Compound; Symmetry; Functional; Result
AlIn2N3; Cmc2_1, No. 36; DFT-r2SCAN; "cell volume V 326.2 Å³; number of atoms in the cell 24"
MoNbSi4; P4/mmm, No. 123; DFT (LDA); "cell volume V 81.93 Å³; number of atoms in the cell 6"
V5B6; Cmmm, No. 65; DFT-r2SCAN; cell volume V (22 atoms) 189.6 Å³
Al4CdP4Te; R3m, No. 160; DFT-HSE06; "cell volume V (hexagonal axes, Z = 3) 682.3 Å³; volume per atom 22.74 Å³"
Ge4SiC3; P3m1, No. 156; DFT-PBE; "cell volume V 125.2 Å³; number of atoms in the cell 8"
W6LuLa3O24; P1, No. 1; DFT-PBEsol; cell volume V (34 atoms) 491.5 Å³
Sr2CrO3Cl; P4/nmm; r2SCAN+U; cell volume V (Z = 2) 218.5 Å³
Ga2Al2P3As; Pm, No. 6; DFT-PBEsol; "cell volume V 167.4 Å³; number of formula units Z 1"
Ba4KSb3; Pnma, No. 62; r2SCAN+rVV10; cell volume V (Z = 4) 1332 Å³
Al3Ga2P5; R3m, No. 160; DFT-r2SCAN; "cell volume V (hexagonal axes) 613.2 Å³; number of formula units Z 3"
Sn2GeSi; P-3m1, No. 164; DFT-PBEsol; cell volume V (8 atoms) 220.8 Å³
Pt8Mn; I4/mmm, No. 139; DFT-PBEsol; "cell volume V (18 atoms) 265.8 Å³; volume per atom 14.77 Å³"